DFT results

According to r²SCAN+rVV10, the antimonene/WSi2N4 vdW heterojunction has a binding energy per unit area of 14.3 meV/Å², a van der Waals gap of 3.67 Å and a dipole-induced potential step at the interface of 0.176 eV.
At the DFT (r2SCAN) level, Hf12C7N4 [P3m1] shows a magnetic moment per atom of 0.0 μB/atom.
At the r²SCAN with HSE06 band edges level, a Cl-for-O substitution in Hf3O3N2 [Cm] (Wyckoff position 2a (0.91, 0, 0.82)) shows a full width at half maximum of the emission band at 300 K for hole capture at charge 0 of 0.60 eV.
According to r²SCAN+U+rVV10, Cs2KCr2Br7 [I4/mmm] has an enthalpy of formation of -1.5 eV per atom.
At the MGGAC level, Mg2Zn4S2Te3Se [C2] shows an effective mass of electrons of 0.23 m0.
According to PET-OMat-S (machine-learned potential), Fe5Co3PtNi [P4mm] has an enthalpy of formation of -0.1 eV per atom.
According to DFT-PBEsol, Hf6Ta4AlGaC4 [Cm] has a ρ_calc of 12.78 g cm⁻³, a mean nearest-neighbor separation of 2.397 Å, a unit-cell parameter a of 29.80 Å, a lattice parameter b of 3.151 Å, a c lattice constant of 5.457 Å and an interaxial angle β in the conventional cell of 100.5 degrees.
At the hybrid DFT (HSE06) level, a Sb-for-Te substitution in MgGeTeO6 [P-31c] (remark: further charges may be stable) shows a (0/−) CTL above the VBM of 1.13 eV and a (0/−) CTL below the CBM of 3.60 eV.
At the r²SCAN+rVV10 level, Sr2GeSe2S2 [Ama2] (at 300 K) shows a cubic anharmonic force as a percentage of the harmonic force at classical thermal displacements of 18, a four-phonon share of heat-carrying phonon scattering in per cent of 10 and a percentage contribution of tunneling to thermal conductivity of 12.
At the DFT (r2SCAN) level, ScIr2Zn [P4/mmm] shows an intraband plasma frequency of 6.13 eV, an rms band velocity at the Fermi level of 8.51 ×10⁵ m/s, a ρ·λ of 11.3 ×10⁻¹⁶ Ω m², a minimum plasma energy ħω_p of 5.89 eV, a largest principal value of ωp of 6.60 eV and a resistivity–mean free path product along the best axis of 9.50 ×10⁻¹⁶ Ω m².
At the DFT (r2SCAN) level, alpha-cesium fluorosulfite [Pnma] shows a Fröhlich coupling constant α for electrons of 14.8, a Fröhlich α (holes) of 17.9 and an average LO phonon energy of 24 meV.
According to r²SCAN+rVV10 with HSE06 band edges, a film of W2B(001) on GaAs(100) (remark: this method failed a lab check: a barrier's change between two metals on one substrate) has a Schottky barrier Φn of 1.04 eV and a Schottky barrier Φp of 0.26 eV.
At the AMSET without the carriers' screening of phonons (r²SCAN's bands fitted to HSE06's, with spin-orbit coupling) level, Ag2ZnO2 [P41212] (temperature: 900, bands: hse06, carriers: electrons, doping: 19) shows a S (AMSET, ne = 10¹⁹ cm⁻³, T = 900 K) of -349 μV K⁻¹, an n-type PF_max at 900 K calculated with AMSET of 6.9 μW/(cm K²), a maximum n-type power factor along the best axis at 900 K (AMSET) of 8.6 μW/(cm K²), an n-type power factor anisotropy at 900 K (AMSET, best-axis peak over worst-axis value at the same doping) of 1.4 and a maximum n-type thermoelectric figure of merit at 900 K for an assumed κL of 0.43.
According to DFT (r2SCAN), TaNb2W [P4/mmm] has an interband contribution to ε2 at 0.5 eV of 36, an interband contribution to ε2 at 0.75 eV of 11, an interband contribution to ε2 at 1 eV of 8.2, an interband contribution to ε2 at 1.25 eV of 9.7, an interband contribution to ε2 at 1.5 eV of 13 and an interband contribution to ε2 at 2 eV of 20.
At the DFT (r2SCAN) level, LaMgIr4 [F-43m] shows an ε1 at 633 nm of -11 and an imaginary part of the dielectric constant at a wavelength of 633 nm of 32.
At the DFT (r2SCAN) level, Ba2CdRuO6 [C2/m] shows a ruthenium electric field gradient (Vzz) of 0.37 ×10²¹ V/m², an EFG asymmetry (Ru) of 0.52, a magnitude of the Ru quadrupole coupling constant of 4.11 MHz and a highest Ru NQR frequency of 1.18 MHz.